Computed values

Within DFT-r2SCAN, AuCu<sub>4</sub>Rh in F-43m, cubic is found to have a length of lattice vector a of 6.743 Å, a mass per unit volume of 12.00 g/cm^3 and a ⟨d<sub>NN</sub>⟩ of 2.517 Å.
Within DFT-PBEsol, MnNi<sub>5</sub> in Cmmm, orthorhombic is found to have a minority-spin electron-phonon coupling constant λ of 0.21 and a transport EPC parameter in the minority spin channel of 0.22.
Within r²SCAN with HSE06 band edges, a Nb<sub>5</sub>Si<sub>3</sub>/CdTe(001) Schottky junction (remark: this method failed its lab check) is found to have an n-type Schottky barrier of 0.43 eV and a p-type Schottky barrier of 0.82 eV.
hexagonal Cr<sub>2</sub>AlC(0001) on cubic YH<sub>2</sub>(111) was studied in r²SCAN+rVV10, where its work of separation W<sub>sep</sub> equals 2.84 J/m2, its shortest nearest-neighbor distance across the interface equals 1.72 Å and its work function difference (Cr<sub>2</sub>AlC minus YH<sub>2</sub>) equals 1.83 eV.
CoFe<sub>5</sub>Ga<sub>2</sub> in Pbam, orthorhombic was studied in DFT-PBEsol, where its net spin moment equals 1.63 μB/atom.
In the lab, Ca3MgSi2O8 (P21/c) shows a density of 3.33 g/cm³ (merwinite). Ca3MgSi2O8 in P21/c was studied in DFT-r2SCAN, where its formation energy relative to the convex hull equals 17 meV/atom, its cohesive energy equals 6.11 eV atom⁻¹ and its mass per unit volume equals 3.33 g/cm^3.
As<sub>2</sub>K<sub>2</sub>O<sub>8</sub>Th in P2<sub>1</sub>/c, monoclinic was studied in r²SCAN shifted to the HSE06 gap, where its threshold energy for direct absorption of 1 per micrometer equals 6.35 eV, its calculated energy difference ΔE (absorption onset minus band gap) equals 0.17 eV, its threshold energy for direct absorption of 10 per micrometer equals 6.94 eV, its optical absorption coefficient for vertical transitions at a wavelength of 589 nm equals 0.00 per μm and its ideal solar cell efficiency for a 0.5 μm thick absorber with direct absorption only equals 0.0 %.
AsBaBiRh in P4/nmm, tetragonal was studied in r²SCAN+rVV10, where its real part of the dielectric constant at a wavelength of 633 nm equals -3.0 and its dielectric loss factor ε″ at 633 nm wavelength equals 9.1.